First-principles data

Formula, Symmetry, Method, Result
K(F2)2(HF2), No. 12, r2SCAN, hole effective mass m_h* at 10° from [001] 6.0 m0; m_h* along b 17 m0; hole effective mass m_h* at 10° from the (100) normal 18 m0
Rb3Tl3SnO8, No. 166, r2SCAN, "effective mass of holes in the a–b plane 1.7 m0; m*_h,∥c 5.2 m0"
Sr2Fe3O3Se2, Pbam, r2SCAN, "a-axis hole effective mass 19 m0; m*_h,∥c 29 m0; m_h* along b 36 m0"
K5CuAs2, No. 166, r2SCAN+rVV10, "effective mass of holes in the a–b plane 3.8 m0; m*_h,∥c 3.7 m0"
C10H10N4O8U, No. 2, r2SCAN+rVV10, effective mass of holes at 2° to the a-axis 3.0 m0; hole effective mass at 20° from the b axis 38 m0
NaAg2SbCl8, No. 2, r2SCAN+rVV10, hole effective mass m_h* at 5° from [001] 4.2 m0; hole effective mass at 13° from [1−10] 11 m0; hole effective mass at 11° from [110] 22 m0
SrCrP2O7, No. 14, r2SCAN+U, m_h* along b 35 m0
AgNbS3, No. 2, r2SCAN+rVV10, effective mass of holes at 3° to the a-axis 0.16 m0; hole effective mass m_h* at 6° from [001] 1.7 m0; effective mass of holes at 6° to the ac-plane normal 12 m0
bromine monochloride, No. 63, r2SCAN+rVV10, "m*_h,∥c 0.69 m0; a-axis hole effective mass 4.2 m0; m_h* along b 8.9 m0"
Na3CuO3, P42/mnm, r2SCAN, "effective mass of holes in the a–b plane 16 m0; m*_h,∥c 23 m0"
Fe3(SO4)2(OH)5·2H2O, No. 1, r2SCAN+U+rVV10, hole effective mass at 21° from [10−1] 3.2 m0; effective mass of holes at 20° to the ac-plane normal 8.4 m0; hole effective mass at 9° from [101] 20 m0
BiVO(PO4), No. 2, r2SCAN+U, hole effective mass at 3° from [111] 28 m0
C10H16Br4Se, C2/c, r2SCAN+rVV10, hole effective mass m_h* at 13° from the (100) normal 2.6 m0; m_h* along b 6.2 m0; hole effective mass m_h* at 13° from [001] 11 m0
KTlGa2Br8, No. 148, r2SCAN+rVV10, "effective mass of holes in the a–b plane 13 m0; m*_h,∥c 6.1 m0"